DFT results

Crystal; Space group; Functional; Result
CuScSe2; I-42d; r2SCAN; "cell volume V 387.4 Å³; number of formula units Z 4; volume per atom 24.21 Å³"
VAl₂; I4₁/amd, no. 141; r2SCAN; cell volume V (24 atoms) 344.9 Å³
Sn₂Cu; P3̄m1, no. 164; rVV10; "cell volume V 70.20 Å³; number of formula units Z 1; volume per atom 23.40 Å³"
BaBe2(AsO4)2; P-3m1; r2SCAN; "cell volume V (13 atoms) 182.1 Å³; volume per atom 14.01 Å³"
Cs₂SrSe₂O₈; R3̄m, no. 166; PBEsol; "cell volume V (hexagonal axes) 686.0 Å³; number of atoms in the cell 39; volume per atom 17.59 Å³"
Li₄Y₃NpSe₈; R3̄m, no. 166; r2SCAN; cell volume V (hexagonal axes, Z = 3) 1132 Å³
Ga2AlNP2; Imm2; PBEsol; "cell volume V 199.1 Å³; number of atoms in the cell 12"
RbKS₂; P6̄2m, no. 189; r²SCAN+rVV10; "cell volume V 382.4 Å³; number of formula units Z 3"
Al₂Cu; C2/m, no. 12; EAM (force field); "cell volume V (12 atoms) 162.5 Å³; volume per atom 13.54 Å³"
niobium tin carbide MAX phase; -; optB86b-vdW; "cell volume V 126.5 Å³; number of formula units Z 2"
PdSnTe; Pca2₁, no. 29; r2SCAN; "cell volume V 283.6 Å³; number of atoms in the cell 12"
YPdAu4; Cmcm; HISS; cell volume V (Z = 4) 445.5 Å³